When C5H11F3N2 in P-1 is calculated with r2SCAN+rVV10, the elastic constant (C44) is 8.9 GPa, the elastic constant (C55) is 7.7 GPa, the elastic constant (C66) is 4.6 GPa, the elastic constant (C14) is -0.8 GPa, the elastic constant (C15) is 1.8 GPa and the elastic constant (C16) is -0.7 GPa.